DFT results

Compound & Space group & System & Functional & Remark & Result \\
\hline
tetragonal Y$_2$Pt$_4$ZnSi$_3$ & P$\bar{4}$m2 & - & r²SCAN & - & width of hyperbolic range 0.00 eV; mean interband ε2 from 800 to 2500 nm 30 \\
GaAlSb2 & P-4m2 & Si on Ga's site & r2SCAN+rVV10 with HSE06 band edges & - & transition level above valence band (+1/0) 1.09 eV; transition level below conduction band (+1/0) 0.01 eV \\
half-Heusler NbIrSn & - & (001) in-plane biaxial strain of +1.6%, no out-of-plane cell relaxation & HSE & - & calculated smallest direct gap 1.738 eV \\
BiInO3 & Pna21 & In on Bi's site, in the growth that favours it most & r2SCAN with HSE06 band edges & further charges may be stable & formation energy with Fermi level in mid gap 0.84 eV \\
SrAg2S2 & I41/amd & - & optB88-vdW & - & calculated band gap 2.16 eV \\
rhombohedral Ba$_2$BiSbO$_6$(11$\bar{2}$0)/SiO$_2$(100) [I$\bar{4}$2d] stack & - & - & r2SCAN+rVV10 & - & shortest distance across 1.58 Å \\
AlW2MoO8 & P2/c & - & r2SCAN+U & - & formation energy -2.33 eV/atom \\
cubic AlTa$_7$N$_8$ & Fm$\bar{3}$m & - & r²SCAN & - & colour CIELAB (L*) 92; colour CIELAB (a*) 0.00; colour CIELAB (b*) 6; colour CIELAB (C*) 6 \\